Calculated properties

r2SCAN+rVV10 predicts that cubic Ba2TaNbO6 in Fm-3m has a shear modulus of 100 GPa and a tensile modulus of 256 GPa. r2SCAN predicts that Mg3Ni7B2 in R-3m has a shear modulus of 70.3 GPa, a tensile modulus of 182 GPa, a Poisson ratio of 0.29, a D_calc of 6.02 g/cm^3, a bulk modulus B of 146 GPa and a universal anisotropy index (5G_V/GR + KV/KR − 6) of 0.21. r2SCAN gives tetragonal Rh5InAl4 in P4/mmm a shear modulus of 103 GPa, a tensile modulus of 264 GPa, a Poisson ratio of 0.28, a D_calc of 8.82 g/cm^3, a bulk modulus B of 201 GPa and a universal anisotropy index (5G_V/GR + KV/KR − 6) of 0.10. r2SCAN+rVV10 predicts that orthorhombic PdGeSe in Pca2_1 has a shear modulus of 58 GPa and a tensile modulus of 148 GPa. r2SCAN+U predicts that BaTiF5 in C2/c has a shear modulus of 13.9 GPa, a tensile modulus of 38.3 GPa, a Poisson ratio of 0.38, a D_calc of 3.58 g/cm^3, a bulk modulus B of 52.0 GPa and a universal anisotropy index (5G_V/GR + KV/KR − 6) of 28. r2SCAN gives orthorhombic LuMn2O5 in Pbam a shear modulus of 94 GPa and a tensile modulus of 241 GPa. r2SCAN gives tetragonal SrPdAl6 in P4/mmm a shear modulus of 46.1 GPa, a tensile modulus of 116 GPa, a Poisson ratio of 0.25, a D_calc of 3.70 g/cm^3, a bulk modulus B of 77.8 GPa and a universal anisotropy index (5G_V/GR + KV/KR − 6) of 0.20. r2SCAN predicts that cubic YbS2 in Pa-3 has a shear modulus of 21 GPa and a tensile modulus of 55 GPa. r2SCAN gives orthorhombic Ti3PN in Cmcm a shear modulus of 124 GPa, a tensile modulus of 309 GPa, a Poisson ratio of 0.24, a D_calc of 4.98 g/cm^3, a bulk modulus B of 200 GPa and a universal anisotropy index (5G_V/GR + KV/KR − 6) of 0.37. r2SCAN predicts that YbAuAl in Pnma has a shear modulus of 34.5 GPa, a tensile modulus of 91.4 GPa, a Poisson ratio of 0.32, a D_calc of 10.7 g/cm^3, a bulk modulus B of 85.9 GPa and a universal anisotropy index (5G_V/GR + KV/KR − 6) of 0.61. r2SCAN predicts that cubic Cs2TlBiF6 in Fm-3m has a shear modulus of 9.9 GPa, a tensile modulus of 27.0 GPa, a Poisson ratio of 0.36, a D_calc of 5.61 g/cm^3, a bulk modulus B of 32.7 GPa and a universal anisotropy index (5G_V/GR + KV/KR − 6) of 4.9. r2SCAN predicts that tetragonal Fe3Pt4Ag in P4/mmm has a shear modulus of 68 GPa and a tensile modulus of 184 GPa. r2SCAN gives Sc3TaC4 in Pm-3m a shear modulus of 130 GPa and a tensile modulus of 322 GPa. r2SCAN predicts that monoclinic Hf2ON2 in P2_1/m has a shear modulus of 94.7 GPa, a tensile modulus of 242 GPa, a Poisson ratio of 0.28, a D_calc of 10.7 g/cm^3, a bulk modulus B of 172 GPa and a universal anisotropy index (5G_V/GR + KV/KR − 6) of 1.2. r2SCAN predicts that LiNbO3-type LiReO3 has a shear modulus of 92 GPa. When Mg2Al4Si5O18 (Cccm) is measured, the shear modulus is 45 GPa (cordierite, ceramic), the Young's modulus is 138 GPa (cordierite, ceramic, 298 K), the Poisson's ratio is 0.31 (cordierite, ceramic, 296 K) and the density is 2.51 g/cm³ (cordierite). When Mg2Al4Si5O18 (cordierite) is measured, the bulk modulus is 117 GPa (ceramic, derived from measured Young's and shear moduli, 97% dense, resonance). r2SCAN gives orthorhombic Mg2Al4Si5O18 in Cccm a shear modulus of 54.4 GPa, a tensile modulus of 144 GPa, a Poisson ratio of 0.32, a D_calc of 2.50 g/cm^3, a bulk modulus B of 133 GPa and a universal anisotropy index (5G_V/GR + KV/KR − 6) of 0.07. r2SCAN predicts that Rb7NaZn2O6 in P-1 has a shear modulus of 11.7 GPa, a tensile modulus of 31.1 GPa, a Poisson ratio of 0.33, a D_calc of 4.18 g/cm^3, a bulk modulus B of 29.8 GPa and a universal anisotropy index (5G_V/GR + KV/KR − 6) of 1.1. r2SCAN+U gives MnOF in C2/m a shear modulus of 56.9 GPa, a tensile modulus of 148 GPa, a Poisson ratio of 0.30, a D_calc of 4.46 g/cm^3, a bulk modulus B of 110 GPa and a universal anisotropy index (5G_V/GR + KV/KR − 6) of 3.9. r2SCAN+rVV10 gives orthorhombic AlGe8Sb in Pmn2_1 a shear modulus of 48 GPa and a tensile modulus of 117 GPa. r2SCAN predicts that tetragonal Sc2CoIn in P4/mmm has a shear modulus of 53 GPa and a tensile modulus of 131 GPa. r2SCAN+U gives monoclinic Sr3BiMn2Ti2O12 in C2/m a shear modulus of 107 GPa, a tensile modulus of 268 GPa, a Poisson ratio of 0.25, a D_calc of 6.18 g/cm^3, a bulk modulus B of 182 GPa and a universal anisotropy index (5G_V/GR + KV/KR − 6) of 0.04. r2SCAN gives tetragonal TiIr4Zn2Ge in P4/mmm a shear modulus of 54.0 GPa, a tensile modulus of 151 GPa, a Poisson ratio of 0.40, a D_calc of 15.3 g/cm^3, a bulk modulus B of 238 GPa and a universal anisotropy index (5G_V/GR + KV/KR − 6) of 15. r2SCAN gives hexagonal BaPd6Sb4 in P-6m2 a shear modulus of 31.1 GPa, a tensile modulus of 85.1 GPa, a Poisson ratio of 0.37, a D_calc of 9.37 g/cm^3, a bulk modulus B of 109 GPa and a universal anisotropy index (5G_V/GR + KV/KR − 6) of 0.16. r2SCAN+rVV10 predicts that tetragonal La5SnBi4 in I4/m has a shear modulus of 23.9 GPa, a tensile modulus of 62.3 GPa, a Poisson ratio of 0.30, a D_calc of 7.59 g/cm^3, a bulk modulus B of 52.3 GPa and a universal anisotropy index (5G_V/GR + KV/KR − 6) of 2.8.